Simulation summary

Q: What does r²SCAN+rVV10 give for SnAsTe3 (R3m)?
A: The L* is 83, the a* value is 2, the CIELAB b* (+ yellow, − blue) is -6 and the C* (CIELAB color) is 6.

Q: What does rev-vdW-DF2 give for trigonal Ti3S2Se4 (P3m1)?
A: The volume per atom is 21 A^3/atom.

Task: estimate the r2SCAN result for orthorhombic Ca2PdF6 (calcium palladium fluoride) (Cmce).
Answer: C11 171 GPa, C12 60.7 GPa, C13 60.6 GPa, C22 123 GPa, C23 57.9 GPa and C33 126 GPa

Task: estimate the r2SCAN result for Rh2VSi (Cmcm).
Answer: largest on-site spin moment (sphere-integrated) 1.47 μ_B

Task: estimate the r2SCAN result for trigonal intermetallic Ag3Zn4Ga2 (P3m1).
Answer: unscreened free-carrier plasma energy ħω_p 6.98 eV, lowest principal unscreened plasma frequency 6.78 eV, lowest plasmon energy ħω_pl 11.36 eV, LSPR quality factor −ε′/ε″ (λ = 633 nm) 1.1, fraction of incident sunlight absorbed by an opaque specimen 18 % and luminous transmittance of a 10 nm thick film 15 %

Q: What does r²SCAN+U give for A-type cerium(III) oxide (T = 300 K)?
A: The frequency ω at which the normalized cumulative κL reaches 50% is 69 cm-1 and the frequency ω at which the normalized cumulative κL reaches 90% is 281 cm-1.

Task: estimate the LDA result for LaRu2Ga3 (P6/mmm).
Answer: ΔHf -0.4 eV per atom

Task: estimate the r²SCAN+D3(BJ)-ATM result for TaPt2Se5Te (Cm).
Answer: ΔHf -0.5 eV per atom